Calculated properties

orthorhombic Sr₃CaCu₄O₈ in Pmmm
functional: r²SCAN shifted to the HSE06 gap
theoretical absorption onset energy minus bandgap: 0.56 eV
direct absorption onset at α = 10 μm⁻¹: 2.90 eV
optical absorption coefficient for vertical transitions at a wavelength of 589 nm: 0.00 per μm
photovoltaic efficiency limit of a 0.5 μm film from direct optical transitions: 6.5 %